Simulation summary

r2SCAN meta-GGA predicts that the (001) surface of Hf3TiO8 (I-42m) (ending in 2 O over HfTi and, on the other side, ending in 2 O over 2 Hf) has a mean surface energy γ of 1.33 J/m2, an occupied surface-state level above the bulk VBM of 0.48 eV and an average isotropic surface stress (positive = tensile) of 3.0 N/m.
r2SCAN meta-GGA predicts that the GaZr6C4(001) surface (Cmcm) (Zr termination above C and, on the other side, ZrGa termination above Zr) has a mean surface energy γ of 1.87 J/m2 and an average isotropic surface stress (positive = tensile) of 2.5 N/m.
r2SCAN+rVV10 predicts that the ordered Ba0.5Sr0.5As3(110) surface (Cm) (half a plane of As termination above Ba and, on the other side, half a plane of As termination above As and Sr) has a mean surface energy γ of 0.74 J/m2 and an average isotropic surface stress (positive = tensile) of 0.8 N/m.
r2SCAN meta-GGA predicts that the (010) surface of Y3HfN4 (Cmmm) (ending in N over 2 Y and, on the other side, ending in YHfN2 over N) has a mean surface energy γ of 1.27 J/m2 and an average isotropic surface stress (positive = tensile) of 2.6 N/m.
r2SCAN meta-GGA gives the Ti7Al2O15(001) surface (C2/m) (O termination above 2 O and, on the other side, 2 O termination above Ti) a mean surface energy γ of 1.09 J/m2 and an average isotropic surface stress (positive = tensile) of 0.9 N/m.
r2SCAN meta-GGA gives the Zr5Sb3P(0001) surface (P63/mcm) (ZrP (out of Zr2P) termination above Zr3Sb3 and, on the other side, Zr (out of Zr2P) termination above Zr3Sb3) a mean surface energy γ of 1.26 J/m2 and an average isotropic surface stress (positive = tensile) of 1.2 N/m.
r2SCAN meta-GGA gives the ZnAgBa(10-10) surface (P-6m2) (Ba termination above Ag and, on the other side, Zn termination above Ag) a mean surface energy γ of 0.71 J/m2 and an average isotropic surface stress (positive = tensile) of 0.2 N/m.
r2SCAN meta-GGA predicts that the (111) surface of Ni9AlB8 (Cmcm) (ending in Ni over B and, on the other side, ending in B over 3 B) has a mean surface energy γ of 2.22 J/m2 and an average isotropic surface stress (positive = tensile) of 4.5 N/m.